Simulation summary

## Np₃Te₄ (I4̄3d)
hybrid DFT (HSE06) results
computed band gap: 0.00 eV